Calculated properties

formula; space group; theory; result
KNaAg2Se2; No. 164; r2SCAN+rVV10; "in-plane (ab) electron effective mass 0.073 mₑ; effective mass of electrons along the crystallographic c axis 0.31 mₑ"
TlV3O6(SeO3)2; No. 173; r2SCAN+rVV10; "in-plane (ab) electron effective mass 9.3 mₑ; effective mass of electrons along the crystallographic c axis 22 mₑ"
C15H20N2O; No. 9; r2SCAN+rVV10; "effective electron mass at 10° to the [101] direction 2.3 mₑ; electron effective mass along b 14 mₑ; effective electron mass at 8° to the [10−1] direction 21 mₑ"
Sc2(SeO3)3·3H2O; No. 161; r²SCAN; "in-plane (ab) electron effective mass 13 mₑ; effective mass of electrons along the crystallographic c axis 3.9 mₑ"
Fe3OF5; No. 31; r2SCAN+U; "me*[100] 16 mₑ; electron effective mass along b 37 mₑ"
SrEuVO2Br2; No. 107; r2SCAN+U; "in-plane (ab) electron effective mass 2.0 mₑ; effective mass of electrons along the crystallographic c axis 0.40 mₑ"
K2ScNpS4; No. 10; r2SCAN+rVV10; "electron effective mass along b 0.38 mₑ; electron effective mass me* at 6° from a 0.39 mₑ; electron m* at 6° relative to the a–b plane normal 1.1 mₑ"
NaTlTcCl6; No. 163; r2SCAN+rVV10; "in-plane (ab) electron effective mass 8.4 mₑ; effective mass of electrons along the crystallographic c axis 8.2 mₑ"
Li3Mg2NbO6; No. 70; r²SCAN; "me*[100] 1.2 mₑ; effective mass of electrons along the crystallographic c axis 1.7 mₑ; electron effective mass along b 3.9 mₑ"
BaMn(PO4)2; No. 147; r2SCAN+U; "in-plane (ab) electron effective mass 21 mₑ; effective mass of electrons along the crystallographic c axis 46 mₑ"
Na3Cr3SiSe8; No. 166; r²SCAN; "in-plane (ab) electron effective mass 0.45 mₑ; effective mass of electrons along the crystallographic c axis 1.2 mₑ"
CsPb2VBr8; No. 2; r2SCAN+U+rVV10; "effective electron mass at 3° to the [01−1] direction 20 mₑ; electron mass in a direction 2° away from the perpendicular to the b–c plane 26 mₑ"
NiCoCm2O6; No. 148; r2SCAN+U; "in-plane (ab) electron effective mass 1.5 mₑ; effective mass of electrons along the crystallographic c axis 0.96 mₑ"
Na3AgU2Te6; No. 12; r2SCAN+rVV10; "me*[100] 1.4 mₑ; electron effective mass along b 2.7 mₑ; conduction-band effective mass normal to the (001) plane 34 mₑ"
K3Na3MgBr8; No. 166; r2SCAN+rVV10; "in-plane (ab) electron effective mass 0.39 mₑ; effective mass of electrons along the crystallographic c axis 0.37 mₑ"
Cs2ThS3; C2/m; r2SCAN+rVV10; "electron mass in a direction 6° away from the perpendicular to the b–c plane 0.90 mₑ; electron effective mass along b 0.92 mₑ; effective mass mn* for electrons 6° away from the c axis 1.4 mₑ"